| Formula | Symmetry | Case | Theory | Cubic forces at classical thermal displacements percent of harmonic | Four phonon percent of heat carrying phonons scattering | Tunnelling percent of conductivity |
|---|---|---|---|---|---|---|
| GdOBr | P4/nmm | at 300 K | r2SCAN+rVV10 | 14 | 11 | 1 |